Computed values

| formula | symmetry | method | absorption of a small sphere in water (400 to 700 nm) [μm²/μm³] | absorption of a small sphere in water (700 to 1350 nm) [μm²/μm³] |
|---|---|---|---|---|
| orthorhombic ScPd6Ge | Amm2, No. 38 | DFT (r2SCAN) | 16 | 4.3 |
| tetragonal Zr2ZnAl | P4/mmm, No. 123 | DFT (r2SCAN) | 16 | 6.2 |